HfZr2 (P6/mmm) was studied in r2SCAN+SOC, where its conventional cell volume (3 atoms) equals 67.85 Å³ and its volume per atom equals 22.62 Å³. Within rVV10, ordered Sn0.75Ge0.25O (Pm) is found to have a cell volume (8 atoms) of 153.2 Å³ and a volume per atom of 19.15 Å³. Within optPBE-vdW, PdPtIn2 (Immm) is found to have a cell volume V of 147.3 Å³, a number of atoms in the cell of 8 and a volume per atom of 18.41 Å³. Within PBEsol, YTa3O9 (Pnma) is found to have a cell volume (52 atoms) of 599.6 Å³ and a volume per atom of 11.53 Å³.